Calculated properties

compound & space group & theory & remark & result \\
\hline
Al$_4$ZnAs$_4$Se & R3m & r²SCAN & - & rms displacement at 298 K (Zn, c) 0.099 Å; rms displacement at 298 K (Zn, perpendicular to c) 0.116 Å; rms displacement at 298 K (Al, c) 0.092 Å; rms displacement at 298 K (Al, perpendicular to c) 0.090 Å; rms displacement at 298 K (As, c) 0.086 Å; rms displacement at 298 K (As, perpendicular to c) 0.084 Å \\
a-AsSbSeS (atomic ratio As:Sb:Se:S = 31:26:18:25) & - & r2SCAN+rVV10 & a learned potential made the glass & density 4.59 g/cm³ \\
HgCd$_4$S$_3$Se$_2$ & Imm2 & DFT-LDA & - & volume 25.7 Å³ per atom \\
Ir$_3$Ti$_3$Ge$_2$Si & P-62m & r²SCAN & - & field gradient Vzz (Ti) -1.15 ×10²¹ V/m²; field gradient's asymmetry (Ti) 0.35; quadrupole coupling size (Ti) 6.89 MHz; highest NQR line (Ti) 1.46 MHz; field gradient's asymmetry (Ge) 0.00 \\
TlKS$_2$ & I4/mcm & GGA-PBEsol & - & formation energy -0.65 eV per atom \\
V2Co2Pt & P4/mbm & r²SCAN & - & field gradient Vzz (V) 2.13 ×10²¹ V/m²; field gradient's asymmetry (V) 0.89; quadrupole coupling size (V) 2.68 MHz; highest NQR line (V) 0.526 MHz; field gradient Vzz (Co) 5.30 ×10²¹ V/m²; field gradient's asymmetry (Co) 0.32 \\
TiRh6Ge & P4/mmm & r²SCAN & - & reflectance (450 nm) 69 %; reflectance (550 nm) 67 %; reflectance (633 nm) 67 %; reflectance (650 nm) 66 % \\
Ca4MnO5 & C2/m & r2SCAN+U & - & bulk modulus 123 GPa \\
Cs$_4$B$_9$Se$_9$ & P-1 & r2SCAN+rVV10 & - & mean electron effective mass 2.70 electron masses \\
YTiP$_2$O$_8$ & C2 & r2SCAN+U shifted to the HSE06 gap & - & refractive index at long wavelengths 1.75; electronic permittivity 3.06; refractive index at 589 nm 1.77; birefringence at long wavelengths 0.078; birefringence at 589 nm 0.085; Abbe number 49 \\
Ti10GaSb6 & P-31m & r²SCAN & - & interband ε2 (0.5 eV) 64; interband ε2 (0.75 eV) 49; interband ε2 (1 eV) 38; interband ε2 (1.25 eV) 29; interband ε2 (1.5 eV) 22; interband ε2 (2 eV) 16 \\
AgFeF5 & C2/c & r2SCAN+U & - & energy above hull 73 meV/atom; density 4.26 g/cm³ \\
Ge$_3$Te$_2$Se & P3m1 & r2SCAN+rVV10 & - & shear modulus 27.5 GPa; Young's modulus 66.9 GPa; Poisson ratio 0.22; density 5.96 g/cm³; hydrostatic bulk modulus 35.6 GPa; universal anisotropy index 2.9 \\
1L-PtTe$_2$/RhTe$_2$ interface & - & r2SCAN+rVV10 with HSE06 band edges & this method failed a lab check: a barrier's change between two contacts, against spectra & electron barrier 0.830 eV; hole barrier -0.179 eV \\
Ga$_2$Cr & P4/mmm & r²SCAN & - & largest atomic moment 2.68 μB; magnetisation 0.00 T; size of the spin polarisation at Fermi level 0.00 %; lead of parallel spins over the best other order -187 meV per magnetic atom \\
VSnGe$_2$ & Pmc2$_1$ & r²SCAN & - & lowest optical phonon at the zone centre (negative if imaginary) -98.90 cm⁻¹ \\